Simulation summary

r2SCAN-L gives the (11-20) trigonal Ir2Rh7 surface in P-31m, no. 162 (9.3 Å thick layer) a DOS near E_F (about ±0.2 eV) of 1.365 states/eV per atom.